Computed values

formula, symmetry, method, DOS at the Fermi level (SOC included) [per eV per atom]
CaAgBi₂, P4/nmm, r2SCAN+rVV10, 0.48